crystal & space group & theory & electronic density of states near the Fermi level (within about 0.4 eV) [states/eV per atom] \\
\hline
SrMgPdSn2 & F222 & r²SCAN+rVV10 & 0.413 \\